compound & space group & case & theory & remark & result \\
\hline
Cu₂SiSe₃ & Cc & silicon antisite on the copper site, 4a (0.01, 0.25, 0.5) & HSE06 hybrid DFT & further charges may be stable & transition level ε(3+/+) measured from the VBM 0.17 eV; transition level ε(3+/+) measured down from the CBM 1.23 eV; transition level ε(+/-) measured from the VBM 0.84 eV; transition level ε(+/-) measured down from the CBM 0.56 eV \\
ThGeTe & I4/mmm & - & r²SCAN+rVV10 & - & magnitude of e²qQ/h at the Ge site 103 MHz; highest nuclear quadrupole resonance frequency of germanium 16.4 MHz; main component Vzz of the EFG tensor at Te -2.61 ×10²¹ V/m²; quadrupole asymmetry parameter for tellurium 0.00 \\